Ca-La compound Ca3La (R-3m) by r2SCAN → (ρλ)_max (worst transport axis) 45.1 ×10⁻¹⁶ Ω m²
Mg4Ir2SnGe (magnesium iridium tin germanide) (P-6m2) by r2SCAN → volume per atom 18.3 Å³ per atom